crystal & space group & theory & mean longitudinal polar phonon [meV] \\
\hline
Sc2TeS2 & Immm & r2SCAN+rVV10 and r2SCAN & 40 \\
InAlSeS₂ & Cmc2₁ & r2SCAN+rVV10 and r2SCAN & 35 \\
CaAgVO₄ & Pnma & DFT (r2SCAN) & 45 \\
SrZnAsO & P3̄m1 & DFT (r2SCAN) & 44 \\